{"formula": "Al1 Ti1 Zn1", "sg": "P-6m2", "xc": "DFT (r2SCAN)", "average Bader charge of Ti [e]": 1.08, "average Bader charge of Zn [e]": -1.53, "average Bader charge of Al [e]": 0.45}
{"formula": "Au1 In1 Sr2", "sg": "P4/mmm", "xc": "DFT (r2SCAN)", "reflectance at 450 nm [%]": 48, "reflectance at 550 nm [%]": 49, "reflectance at 633 nm [%]": 58, "reflectance at 650 nm [%]": 61}
{"formula": "Ge1 In2 Ni2", "sg": "P-3m1", "xc": "DFT (r2SCAN)", "heat of formation [eV per atom]": -0.2}
{"formula": "Al1 Pd2 Y2", "sg": "P4/mbm", "xc": "SevenNet-0 (machine-learned potential)", "Voigt–Reuss–Hill shear modulus [GPa]": 17.91, "Young's modulus (Voigt–Reuss–Hill average) [GPa]": 50.24, "elastic stiffness coefficient c11 [GPa]": 103.5, "elastic stiffness coefficient c12 [GPa]": 76.42, "elastic stiffness coefficient c13 [GPa]": 79.06, "elastic stiffness coefficient c33 [GPa]": 96.30}